Simulation summary

| Compound | Symmetry | Case | Theory | Remark | Result |
|---|---|---|---|---|---|
| YTlSSe | P-6m2 | - | r2SCAN | - | lattice parameter a 4.083 Å; unit cell dimension c 15.31 Å; calculated density 6.077 g cm⁻³; average nearest-neighbor distance ⟨dNN⟩ 2.922 Å |
| AuPd6Pu | P4/mmm | - | r2SCAN | - | electronic density of states at the Fermi level N(EF) 0.35 per eV per atom |
| NpK2RbF6 | P2_1/c | - | r2SCAN | - | electron effective mass for density of states calculations 0.36 mₑ; effective density of states in the conduction band at 300 K 5.5e+18 per cm³; energy of the next same-spin conduction band above the lowest conduction band 0.58 eV; ΔE from CBM to opposite-spin CBM 0.12 eV; mdh* 26 mₑ; VB effective density of states at 300 K 3.4e+21 per cm³ |
| Pd5Ni7 | Cmmm | on the lattice of Co5Ni7 | PBEsol | - | isotropic aggregate VP 7.141 km s⁻¹; transverse elastic wave velocity in the polycrystal 3.273 km s⁻¹; ΘD (elastic) 503.4 K |
| NbHf4ScSi4 | P4/m | - | r2SCAN | - | shortest Si–Si bond length 2.43 Å; Hf–Si nearest-neighbor distance 2.71 Å; Nb–Si nearest-neighbor distance 2.74 Å; Sc–Si nearest-neighbor distance 2.74 Å |
| Mg2Zr4CN | P-3m1 | - | PET-OMAD-S (machine-learned potential) | - | formation energy per atom -0.8 eV per atom |
| GdVO4 | I41/amd | +1.5% uniaxial strain along [110] | r2SCAN | doubtful | orientationally averaged effective hole mass (harmonic average) 7.548 mₑ |
| Ga6Y(2 0 1) slab | P4/nbm | top layer a half layer of Ga, then a half layer of Ga and Ga | r2SCAN | - | surface energy σ 0.9 J/m² |